First-principles data

At the r2SCAN+U level, Zn2CrSbO6 (P21/m) shows an average Bader charge of Zn of 1.36 e, an average Bader charge of Cr of 1.91 e, an average Bader charge of Sb of 3.06 e and an average Bader charge of O of -1.28 e.
According to rVV10, cesium thiocyanate (CsSCN) (Pnma, orthorhombic) has an E_f of -0.55 eV atom⁻¹. When it is measured, the formation enthalpy is -50 kcal/mol (298 K, thiocyanate).
According to r2SCAN, Ti13Rh8Al9 (R3m) has a volume scaling exponent of the magnetic moment of 1.33 and a bulk modulus of 159 GPa.
According to r2SCAN, Cu3Ag4F10 (I4/mmm, tetragonal) has a compression modulus of 89 GPa.
At the r2SCAN level, Ba6Si2Sb (Immm, orthorhombic) shows an electron count per formula unit in the interstitial region of 0.23.
At the r2SCAN level, ZnSiPSb (I2_12_12_1, orthorhombic) shows a volume of 22.9 Å³/atom.
At the HSE06 level, MnLi2P4O12 (Pnma, orthorhombic) shows an electronic contribution to the dielectric constant of 2.51, a RI of 1.58, a birefringence δ of 0.012, a below-gap reflectance of 0.051 and an α_el of 17.7 Å³ per formula unit.
At the r2SCAN+rVV10 level, I4/mmm Pt2Si(112) on P21/c MoO2(10-1) shows a work of separation of 1.27 J m-2, a shortest interatomic distance across the interface of 1.66 Å and a work function difference (Pt2Si minus MoO2) of 0.60 eV.
According to r2SCAN, Zr2Mg3Sc2 (Cmmm, orthorhombic) has an unscreened Drude plasma energy of 3.12 eV, a lowest unscreened intraband plasma energy over electric-field directions of 2.26 eV, an energy of the lowest-lying plasmon of 13.34 eV, a LSPR quality factor −ε′/ε″ (λ = 633 nm) of 0.51, a solar absorptance α_s (opaque) of 32 % and a T_vis of a 10 nm film of 18 %.
At the HSE06 with spin–orbit coupling level, hole transport in Al2MgSi6O16 (P1, triclinic) (remark: The holes are so heavy that they may hop rather than move in bands, which the calculation assumes) shows a 600 K Seebeck coefficient when doped to 1e+18 carriers per cubic centimeter of 773 μV/K, a 600 K Seebeck coefficient when doped to 1e+19 carriers per cubic centimeter of 574 μV/K, a 600 K Seebeck coefficient when doped to 1e+20 carriers per cubic centimeter of 376 μV/K and a 600 K Seebeck coefficient when doped to 1e+21 carriers per cubic centimeter of 180 μV/K.
According to r2SCAN+rVV10, Cs4SrCl6 (R-3c) has an average Bader charge of Cs of 0.86 e, an average Bader charge of Sr of 1.60 e and an average Bader charge of Cl of -0.84 e.
According to r2SCAN, Ti5Sb (P-62m, hexagonal) has a spin contribution to the total magnetic moment with SOC of 0.10 μB per formula unit.
According to HSE06, Hg2PdCs2Cl8 (C2/m, monoclinic) (remark: doubtful: it includes the strain energy of another functional's geometry) has an E_f of -1.19 eV atom⁻¹.
According to MS0, Ru3NbSi2 (P4/mmm, tetragonal) has a mean density of states in a window of roughly ±0.4 eV centred on E_F of 0.496 states/eV per atom.
According to r2SCAN, RuCa4O6 (R-3c, rhombohedral) (T = 600 K) has a κ_ph of 2.8 W/(m·K), an isotope-pure lattice thermal conductivity (LTC) of 2.8 W/(m·K), a phonon thermal conductivity κ_ph in grains of size 100 nm of 2.5 W/(m·K), a lattice heat diffusivity of 0.91 mm²/s, a ρc_v of 3.08 MJ/(m³ K) and a heat-capacity-weighted relative anharmonic linewidth (% of phonon frequency) of 4.9.
According to r2SCAN+U, KNiFeP2O8 (P2_1/c, monoclinic) has a P–O nearest-neighbor distance of 1.52 Å, a Fe–O nearest-neighbor distance of 1.91 Å, a Ni–O nearest-neighbor distance of 2.02 Å and a K–O nearest-neighbor distance of 2.74 Å.
At the r2SCAN level, distrontium cuprate (Sr2CuO3) (Immm, orthorhombic) (+2.4% (001) biaxial strain, out-of-plane dimension fixed) shows a lowest optical-branch frequency at the BZ center (negative for an imaginary mode) of 113.3 cm-1.
At the r2SCAN level, Ag3Mg4Ge (R-3m, rhombohedral) shows a Mg–Ag nearest-neighbor distance of 2.81 Å and a Mg–Ge nearest-neighbor distance of 2.87 Å.
According to r2SCAN+rVV10, Ag2KRbBr4 (I222, orthorhombic) has an E(VB) − E(VB−1) of 1.05 eV.
At the r2SCAN+rVV10 level, the NbAs(001) [I4_1md]/Ir(100) [Fm-3m] interface shows a shortest interatomic distance across the interface of 2.45 Å.
At the r2SCAN level, Ti2AlN (P63/mmc) (at 600 K) shows a 3rd-order/2nd-order force ratio in percent for thermal displacements with classical statistics of 18, a percentage share of four-phonon interactions in the scattering of heat-conducting phonons of 17 and a coherences' conductivity κ_C as a percentage of total lattice thermal conductivity of 1.
According to r2SCAN+rVV10 shifted to the HSE06 gap, C10H20O7 (P-1, triclinic) has a static index of refraction (electronic only) of 1.60, an electronic contribution to the dielectric constant of 2.55, a real refractive index (589 nm) of 1.61, a double refraction at long wavelengths of 0.033, a birefringence (λ = 589 nm) of 0.033 and an Abbe coefficient of 78.
At the r2SCAN level, NiRhPt6 (P4/mmm) shows a 3d-projected local density of states at the Fermi level per eV per nickel atom of 1.47, a 4d-projected local density of states at the Fermi level per eV per rhodium atom of 1.15 and a 5d-projected local density of states at the Fermi level per eV per platinum atom of 0.93.
According to HSE06 with spin-orbit coupling where it matters, over all directions, CaFe2O4-type calcium gallate has a CBM effective mass of 0.32 m_e.
At the AM05 level, Sr3SSe2 (P-3m1, trigonal) shows a calculated widest gap in the density of states around E_F of 2.191 eV and a calculated energy separation between the highest filled and lowest empty states of 2.191 eV.
According to r2SCAN+rVV10, copper germanium telluride (Cu2GeTe3) (Imm2, orthorhombic) has a copper phonon band centre of 135 cm-1, a germanium phonon band centre of 166 cm-1 and a tellurium phonon band centre of 116 cm-1.
At the r2SCAN level, ScAuO (P-1, triclinic) shows a mass density of 9.59 g/cc, a signed distance to the hull of all other phases (positive above) of 100 meV per atom, a cohesive energy of 5.78 eV atom⁻¹ and a DOS(E_F) of 0.19 per eV per atom.
According to r2SCAN, BiMn4Sb3 (Pmm2, orthorhombic) has a J_s of 0.99 T and a spin polarization at the Fermi level of 5 %.
According to r2SCAN+rVV10, Tl2AgU2Te6 (C2/m) has a ΔE_hull of 99 meV per atom, a cohesive energy of 3.77 eV atom⁻¹, a mass density of 7.48 g/cc and an energy of formation including the spin-orbit interaction of -0.588 eV atom⁻¹.
At the r2SCAN level, GaCuLa2 (P4/mmm, tetragonal) shows a mean Bader atomic volume of lanthanum of 24.5 Å³, a mean Bader atomic volume of copper of 24.8 Å³ and a mean Bader atomic volume of gallium of 28.4 Å³.
According to HSE06, NiHg2Rb3F9 (P-3m1, trigonal) has a calculated energy band gap of 2.99 eV.
According to r2SCAN, Ag2Ba3Si4 (C2/m, monoclinic) has a DOS at the Fermi level of 0.55 per eV per atom.